First-principles data

compound; symmetry; case; theory; result
lanthanum magnesium manganese germanide LaMgMnGe2; No. 119; -; r2SCAN; "relative change in magnetic moment per unit volumetric strain, (dM/M)/(dV/V) 0.47; incompressibility K 72.4 GPa"
strontium platinum germanide Sr3Pt2Ge4; No. 12; -; r2SCAN; computed fundamental gap including spin–orbit effects 0.00 eV
MnRhSi; P-62m; -; r2SCAN; "μ_Mn 3.77 Bohr magnetons; μ_Rh 0.27 Bohr magnetons"
LaGa2; P6/mmm; (10-11) surface, ending in Ga over La; r2SCAN; azimuthally averaged tensile surface stress 0.8 N/m
strontium yttrium gold telluride SrYAuTe3; No. 63; -; r2SCAN+rVV10 shifted to the HSE06 gap; "long-wavelength index of refraction 3.00; optical dielectric constant 9.03; real part of the complex refractive index at 589 nm 3.50; birefringence Δn at long wavelengths 0.041; birefringence at 589 nm 0.099; energy at which direct absorption first reaches 1 per micrometre 1.76 eV"
Rh-Ir compound Rh3Ir; No. 221; +3% uniaxial strain parallel to [001]; PBEsol; softest optical mode frequency at q = 0 (negative if unstable) 143.7 cm^-1
VAu5; Cmmm; -; r2SCAN; "average Bader charge of V 1.27 e; average Bader charge of Au -0.25 e"
LaRhSbO6; No. 149; -; r2SCAN; μ_Rh 0.52 Bohr magnetons